DFT results

DFT-r2SCAN run on La2Rh4AuSb3 (P-4m2), 121Sb Mössbauer spectrum finished: average isomer shift relative to InSb = 1.84 mm/s